Simulation summary

According to r2SCAN+rVV10, C10H9BrO3 [P21, no. 4] has an energy above the convex hull of 280 meV per atom, a cohesive energy of 4.92 eV atom⁻¹ and a crystallographic density D_x of 1.78 g/cm^3.

At the HSE06 + spin-orbit coupling level, AgNbS3 [Cmcm, no. 63] shows a σ_aa/τ at zero doping and T = 300 K of 0.0030 ×10¹⁸ per Ω m s, a σ_aa/τ at zero doping and T = 600 K of 0.13 ×10¹⁸ per Ω m s, a σ_aa/τ at zero doping and T = 900 K of 0.58 ×10¹⁸ per Ω m s, a ratio of b-axis electrical conductivity to relaxation time at room temperature without doping of 0.0030 ×10¹⁸ per Ω m s, a ratio of b-axis electrical conductivity to relaxation time at 600 K without doping of 0.13 ×10¹⁸ per Ω m s and a ratio of b-axis electrical conductivity to relaxation time at 900 K without doping of 0.61 ×10¹⁸ per Ω m s.

According to r2SCAN+U, manganese(IV) fluoride (MnF4) [I41md, no. 109] has a hole eff. mass (ab plane) of 7.5 m_0 and a hole effective mass along the c axis of 6.9 m_0.

According to r2SCAN+rVV10, Cs3Tl2NpBr9 [P-3m1, no. 164] has a magnitude of the Np spin magnetic moment with spin-orbit coupling of 2.86 Bohr magnetons.

At the the Boltzmann equation for a metal (on r2SCAN's electron-phonon coupling, with PBEsol's spin-orbit correction) level, Sn2Te3 [R-3m, no. 166] shows a conduction-electron mean free path at room temperature calculated with r2SCAN plus any correction for spin-orbit interaction of 3.6 nm, an intrinsic (phonon-limited) resistivity ρ at room temperature of 84.84 μΩ·cm, a r2SCAN resistivity of a square wire of width 8 nm at room temperature, including any spin-orbit correction of 99.6 μΩ·cm, a r2SCAN Drude scattering time τ of electrons at room temperature, including any SOC correction of 5.1 fs, a maximum-to-minimum directional resistivity ratio from r2SCAN with any spin-orbit coupling correction of 1.63 and an electrical resistivity due to phonon scattering at room temperature in the direction of highest conductivity (r²SCAN plus any spin-orbit coupling correction) of 73.87 μΩ·cm.

According to HSE06, GaAl2BP4 [Pmm2, no. 25] has a computed bandgap of 1.69 eV.

At the r2SCAN+rVV10 level, monolayer PbBi2Te4 stacked on monolayer BiTeBr (remark: unreliable, as it has next to no gap) shows a binding energy E_b of 11.11 meV/Å² and a vertical distance between the layers of 3.452 angstrom.

According to PET-OMat-S (machine-learned potential), Ca2MgHg4Ga3 [P-4m2, no. 115] has a C11 of 39.53 GPa, a C12 of 48.24 GPa, a C13 of 38.10 GPa, a C33 of 48.27 GPa and a C44 of 10.43 GPa.

According to r²SCAN, ZnLaYAl [F-43m, no. 216] has a volume of 25.3 Å³/atom.

At the r²SCAN level, Ba2PuSbO6 [I4/m, no. 87] shows a CBM effective mass of 2.30 m_0.

According to r2SCAN+U shifted to the HSE06 gap, Tl2NiSnO6 [C2] has a refractive index n_b at 589 nm of 2.50, a n (λ = 589 nm, E at 49° to a) of 2.62 and a n(589 nm) at 16° from c of 2.71.

According to r²SCAN, BaAg5In7 [Imm2, no. 44] has a reflectance at a wavelength of 450 nm of 71 %, a reflectance at a wavelength of 550 nm of 74 %, a reflectance at a wavelength of 633 nm of 75 % and a reflectance at a wavelength of 650 nm of 75 %.